Task: estimate the DFT-HSE06 result for the (010) face of monoclinic AgAuS4 (space group P2/c, No. 13) (outermost layer Ag, subsurface 2 S, from the bulk band edges).
Answer: E_vac − E_CBM 4.24 eV

Q: What does DFT-r2SCAN give for rhombohedral Mn4Rh8Ga3Ge (space group R-3m, No. 166)?
A: The N(EF) is 0.24 per eV per atom.

Q: What does r2SCAN shifted to the HSE06 gap with spin–orbit coupling give for KBi(SO4)Cl2 (space group P212121)?
A: The optical absorption edge at 1 μm⁻¹ (direct transitions only) is 4.41 eV, the computed offset of the absorption onset above the band gap is 0.10 eV, the optical absorption edge at 10 μm⁻¹ (direct transitions only) is 4.47 eV, the α_dir(589 nm) is 0.00 per μm and the ideal solar cell efficiency η (thickness L = 0.5 μm, direct absorption) is 0.0 %.

Q: What does DFT-r2SCAN give for rhombohedral Ni2RuPdAl4 (space group R-3m, No. 166)?
A: The Ni-site Vzz is 0.23 ×10²¹ V/m², the nickel electric field gradient (EFG) asymmetry parameter is 0.00, the unsigned quadrupole coupling constant (QCC) of Ni is 0.904 MHz, the highest NQR transition frequency for Ni is 0.452 MHz, the Ru-site Vzz is -3.11 ×10²¹ V/m² and the ruthenium electric field gradient (EFG) asymmetry parameter is 0.00.

Q: What does r2SCAN with HSE06 band edges give for Bi3Pd on amorphous Al2O3 (remark: a learned potential made the glass; doubtful)?
A: The Schottky barrier Φp is 3.992 eV.

Task: estimate the DFT-r2SCAN result for the (101) face of tetragonal BaMn2P2 (space group I4/mmm, No. 139) (outermost layer P, subsurface Mn, from the bulk band edges).
Answer: E_vac − E_CBM 3.97 eV

Task: estimate the r2SCAN+rVV10 result for PbSnS2 (space group Amm2) (+1% biaxial strain in the (001) plane).
Answer: electron effective mass 0.22 m0

Q: What does r2SCAN+rVV10 give for a cubic C(100)/cubic ZrOS(100) junction?
A: The minimum interfacial distance is 1.41 Å.